Calculated properties

[TM] AgAuScY (1 1 0) surface (P4mm), 4.9 Å thick film: density of states within about 0.2 eV of the Fermi level = 0.938 states/eV per atom
[r2SCAN meta-GGA] Al4BSb5 (R3m): density of states within about 0.2 eV of the Fermi level = 0.032 states/eV per atom